{"formula": "amorphous 71SiO2·29MgO", "xc": "DFT-r2SCAN", "remark": "a learned potential made the glass", "static dielectric constant": 5.496}
{"formula": "a-(ZnO)0.883(Ga2O3)0.067(In2O3)0.05", "xc": "DFT-r2SCAN", "remark": "a learned potential made the glass", "static dielectric constant": 11.949}
{"formula": "amorphous Sb35As17Te48", "xc": "DFT-r2SCAN", "remark": "a learned potential made the glass", "static dielectric constant": 42.072}
{"formula": "amorphous 58.7Al2O3·41.3TiO2", "xc": "DFT-r2SCAN", "remark": "a learned potential made the glass", "static dielectric constant": 12.344}
{"formula": "a-Si0.36Mg0.25La0.24Al0.15O1.376N0.12", "xc": "DFT-r2SCAN", "remark": "a learned potential made the glass", "static dielectric constant": 12.046}
{"formula": "a-(In2O3)0.471(ZnO)0.309(SnO2)0.221", "xc": "DFT-r2SCAN", "remark": "a learned potential made the glass", "static dielectric constant": 15.627}
{"formula": "a-Si0.64Ba0.36O0.447N0.795", "xc": "DFT-r2SCAN", "remark": "a learned potential made the glass", "static dielectric constant": 11.773}
{"formula": "amorphous In62Ga38 oxide", "xc": "DFT-r2SCAN", "remark": "a learned potential made the glass", "static dielectric constant": 15.125}
{"formula": "amorphous 45.2HfO2·41.8SiO2·13Al2O3", "xc": "DFT-r2SCAN", "remark": "a learned potential made the glass", "static dielectric constant": 9.967}
{"formula": "a-Zr0.92La0.08O0.94N0.68", "xc": "DFT-r2SCAN", "remark": "a learned potential made the glass", "static dielectric constant": 27.6}
{"formula": "amorphous 86.4SiO2·9.1P2O5·4.5B2O3", "xc": "DFT-r2SCAN", "remark": "a learned potential made the glass", "static dielectric constant": 3.911}
{"formula": "a-Si52C48 (ρ = 2.292 g/cm³)", "xc": "DFT-r2SCAN", "remark": "a learned potential made the glass", "static dielectric constant": 12.517}